DFT results

We ran r2SCAN+rVV10 on Ag₂Al₂Te₃Se (No. 5) and found that its electric field gradient (EFG) V_zz at selenium nuclei is -11.7 ×10²¹ V/m² and its EFG asymmetry parameter η at the Se site is 0.78.

We ran r2SCAN with HSE06 band edges on B_{N} in Sr₂BN₂F (No. 62) (4c position, (x, y, z) = (0.32, 0.25, 0.73)) and found that its (+2/+1) CTL above the VBM is 0.57 eV, its (+2/+1) CTL below the CBM is 3.17 eV, its (+1/0) CTL above the VBM is 0.64 eV, its donor ionization energy (+1/0) is 3.10 eV, its (−1/−2) CTL above the VBM is 3.14 eV and its (−1/−2) CTL below the CBM is 0.60 eV.

We ran DFT-r2SCAN on Ru₂GaP (No. 123) and found that its unscreened plasma frequency is 6.20 eV, its Fermi velocity v_F (rms) is 9.80 ×10⁵ m/s, its product of resistivity and mean free path is 12.9 ×10⁻¹⁶ Ω m², its minimum plasma energy ħω_p is 5.22 eV, its maximum plasma frequency is 6.63 eV and its resistivity scaling figure of merit ρλ for the best axis is 11.3 ×10⁻¹⁶ Ω m².

We ran r2SCAN+rVV10 on OsSi (110) [P2₁3] covered by SnWO₄ (110) [Pnna] and found that its work of separation W_sep is 1.55 J/m² and its minimum interfacial distance is 1.66 Å.

We ran r2SCAN+rVV10 on a single Ba ↔ Bi site swap in BaBi₂O₄ (No. 12) (charge: 0) and found that its energy cost of swapping two nearby atoms is 0.96 eV.

When Sc₃IrGa₃Si₂ (No. 189) is calculated with DFT-r2SCAN, the number of electrons in occupied 3d states per Sc atom is 1.9, the mean energy of the filled scandium 3d states measured from the Fermi level is -2.54 eV, the number of electrons in occupied 5d states per Ir atom is 8.0, the mean energy of the filled iridium 5d states measured from the Fermi level is -3.29 eV, the number of electrons in occupied 4s states per Ga atom is 1.1 and the mean energy of the filled gallium 4s states measured from the Fermi level is -7.72 eV.

We ran DFT-r2SCAN on Sc₂VCo₂ (No. 15) and found that its m(Sc) is -0.06 Bohr magnetons, its m(V) is -0.65 Bohr magnetons and its m(Co) is 0.59 Bohr magnetons.

We ran r2SCAN+U on sarcopside ferrous phosphate (remark: the magnetic order is undecided) and found that its net magnetic moment μ is 0.31 μB/atom.

We ran DFT-r2SCAN on Y6CuSe3S2 (C2/m) and found that its bulk modulus B_0 is 77 GPa.

We ran r2SCAN+rVV10 on CaPO3F·2H2O (P-1) and found that its P rms displacement from equilibrium along a, ⟨u_a²⟩^(1/2), at 298 K is 0.089 Å, its root-mean-square displacement of phosphorus atoms along b at 298 K is 0.103 Å, its r.m.s. amplitude of thermal vibration of P along the c-axis at T = 298 K is 0.100 Å, its O rms displacement from equilibrium along a, ⟨u_a²⟩^(1/2), at 298 K is 0.121 Å, its root-mean-square displacement of oxygen atoms along b at 298 K is 0.136 Å and its r.m.s. amplitude of thermal vibration of O along the c-axis at T = 298 K is 0.128 Å.

When RbNa₂BiCl₆ (No. 146) is calculated with DFT-HSE06, the calculated E_g is 5.05 eV.

When BaF₂ (110) [Fm3̄m]/Ag₂SiO₃ (011) [P2₁2₁2₁] is calculated with r2SCAN+rVV10 with HSE06 band edges, the valence band step from Ag₂SiO₃ to BaF₂ is -3.45 eV and the conduction band step from Ag₂SiO₃ to BaF₂ is 3.36 eV.